Computed values

Formula	Symmetry	Theory	Volume of the conventional unit cell (16 atoms) [Å³]
Hf4CN3	I4/mmm	OFR2	186.1